DFT results

Crystal & Symmetry & Case & Method & Remark & Result & experimental value \\
\hline
orthorhombic InMnFrF$_{6}$ & No. 74 & - & r²SCAN+U & - & mean Bader basin volume (Fr) 45.3 Å³; mean Bader basin volume (Mn) 9.9 Å³; mean Bader basin volume (In) 11.1 Å³; mean Bader basin volume (F) 16.5 Å³ & - \\
AsOF & Cc & +3% biaxial strain in the (100) plane, other dimensions held & PBEsol+D3 & - & hole mass (harmonic mean over directions) 1.667 m_e & - \\
rock-salt barium polonide & - & - & r2SCAN & - & magnetic moment 0.0 μB/atom & - \\
orthorhombic AlCa$_{3}$P$_{3}$ & No. 62 & (100)-oriented surface, top layer P, then Ca & r2SCAN & - & tensile surface stress averaged over directions 0.8 N/m & - \\
orthorhombic B$_{2}$SO$_{6}$ & No. 72 & - & r2SCAN & - & rms displacement at 298 K (O, a) 0.073 Å; rms displacement at 298 K (O, b) 0.096 Å; rms displacement at 298 K (O, c) 0.089 Å & - \\
AlAs(100) on top of GaAs(100), coincidence cell 2 & - & - & r²SCAN+rVV10 with dielectric-dependent hybrid r²SCAN band edges & - & valence offset (film less substrate) -0.64 eV & the interface of AlAs with GaAs: valence band offset = 0.4 eV (GaAs's edge is the higher, GaAs-AlAs sequence; reverse sequence differs) \\
orthorhombic GaAu$_{3}$ & No. 44 & - & r2SCAN & - & states at the Fermi level 0.30 per eV per atom & - \\
ErFe3N4 & Pmn21 & - & r2SCAN & - & formation energy -0.6 eV/atom & - \\
trigonal CrCuRb$_{2}$I$_{6}$ & No. 164 & - & r²SCAN0 & doubtful & theoretical band gap 2.1 eV & - \\
rhombohedral PtPd$_{12}$Fe$_{6}$ & No. 148 & - & r2SCAN & - & site moments (Fe) 3.38 μB; site moments (Pt) 0.26 μB & - \\
Al(110)/Ac$_{2}$O$_{3}$(01$\bar{1}$1) contact & - & - & r²SCAN+rVV10 with HSE06 band edges & this method failed a lab check: a barrier's change between two metals on one substrate & electron barrier 1.48 eV; hole barrier 3.41 eV & - \\
ZnWO$_{4}$(010) deposited on ZnF$_{2}$(100) & - & - & r²SCAN+rVV10 & - & work of separation 0.44 J/m²; shortest distance across 2.11 Å; interface dipole -0.57 eV & - \\
P6/mmm AlB2(10-11) on P63/mmc BaAgSb(11-20) & - & - & r²SCAN+rVV10 & this method failed a lab check: work of separation & work of separation 1.24 J/m² & - \\
MoNi5Cu2 & I4/mmm & - & r2SCAN & - & magnetic moment 0.0 μB/atom & - \\
orthorhombic Tl$_{3}$KBr$_{4}$ & No. 65 & - & r²SCAN+rVV10 & - & field gradient Vzz (K) 0.027 ×10²¹ V/m²; field gradient's asymmetry (K) 0.49; quadrupole coupling size (K) 0.039 MHz; highest NQR line (K) 0.020 MHz & - \\
rhombohedral Ti$_{8}$C$_{4}$ON$_{3}$ & No. 166 & - & r2SCAN & - & mean Bader charge (Ti) 1.82 e; mean Bader charge (C) -1.94 e; mean Bader charge (O) -1.44 e; mean Bader charge (N) -1.78 e & - \\
NaFe(SO4)F·2H2O & P21/m & (001) surface, ending in O over O and 2 H, from the bulk band edges & HSE06 & - & surface electron affinity 1.6 eV & - \\
CoPd4Pt4 & I4/mmm & - & r²SCAN + SOC & - & magnetic anisotropy constant 1.23 MJ/m³; magnetic anisotropy energy 1.0 meV per magnetic atom; magnetic anisotropy field 6.8 T; magnetic hardness parameter 2.74; bound on the energy product 41 kJ/m³; spin magnetisation 0.45 T & - \\
monoclinic Rh$_{7}$Zr$_{3}$Si$_{4}$ & No. 12 & Si 2p core-level photoemission, reference: silicon, in space group 227 & r2SCAN & - & binding energy from the Fermi level 98.86 eV; binding energy shift 0.07 eV; initial state part of the shift 0.29 eV; screening part of the shift -0.22 eV & - \\
cubic Fe$_{4}$Cu$_{3}$NdO$_{12}$ & No. 204 & - & r²SCAN+U & - & field gradient's asymmetry (Fe) 0.00; field gradient Vzz (O) -8.46 ×10²¹ V/m²; field gradient's asymmetry (O) 0.98; quadrupole coupling size (O) 5.24 MHz; highest NQR line (O) 1.39 MHz & - \\
triclinic Au$_{2}$Pd$_{4}$Cr & No. 1 & - & r2SCAN & - & sizes of spin moments (with spin-orbit coupling, Cr) 3.48 μB & - \\
LN-type zinc metatitanate & - & - & WC & - & theoretical smallest direct gap 2.948 eV & ZnTiO3 (R-3): band gap = 3.1 eV \\
Ca2MgAg2 & P4/mbm & - & r2SCAN & - & daylight through a 10 nm film 49 %; width of hyperbolic range 0.00 eV; mean interband ε2 from 800 to 2500 nm 33 & - \\
tetragonal CdFr$_{2}$Br$_{2}$Cl$_{2}$ & No. 139 & - & r²SCAN+rVV10 & - & energy above hull 0.0 meV/atom; density 5.20 g/cm³; formation energy with spin-orbit coupling -1.806 eV/atom & - \\